{"formula": "Ba₇Ge(BO₃)₆", "sg": "R3̄, #148", "case": "temp. 300 K", "xc": "r2SCAN", "frequency below which heat is carried (50%) [cm-1]": 39, "frequency below which heat is carried (90%) [cm-1]": 131}
{"formula": "YPd₆Sn₄", "sg": "P6̄m2, #187", "xc": "r2SCAN", "interband ε2 (3 eV)": 11, "interband ε2 (5 eV)": 7.0}
{"formula": "full-Heusler MnCo₂Al", "xc": "CHGNet 0.3.0 (machine-learned potential)", "volume [Å³ per atom]": 11.6}
{"formula": "NaCa4(BO3)3", "sg": "Ama2", "xc": "r2SCAN", "elastic constant (C11) [GPa]": 186, "elastic constant (C12) [GPa]": 68.5, "elastic constant (C13) [GPa]": 71.6, "elastic constant (C22) [GPa]": 137, "elastic constant (C23) [GPa]": 52.7, "elastic constant (C33) [GPa]": 185}
{"formula": "Ca₂PtSi₂", "sg": "Immm, #71", "case": "(001) surface plane", "xc": "r2SCAN", "work function [eV]": 2.32}
{"formula": "Ti2InN", "sg": "C2/m", "xc": "LDA", "density of states within about 0.4 eV of the Fermi level [states/eV per atom]": 0.586}
{"formula": "tetragonal Nb₅Si₃ (110)/tetragonal ZrO₂ (100), lattice match 2", "xc": "r2SCAN+rVV10", "shortest distance across [Å]": 2.13, "interface dipole [eV]": 1.15}
{"formula": "hexagonal Mg (0001)/cubic CoSi₂ (111)", "xc": "r2SCAN+rVV10", "work of separation [J/m²]": 2.00, "shortest distance across [Å]": 2.59, "contact potential [eV]": -1.37}